Calculated properties

When ScZrZnGa (space group F-43m) is calculated with r²SCAN, the Drude plasma frequency is 2.49 eV, the root mean square (RMS) electron velocity on the Fermi surface is 3.49 ×10⁵ m/s and the ρ·λ is 31.7 ×10⁻¹⁶ Ω m².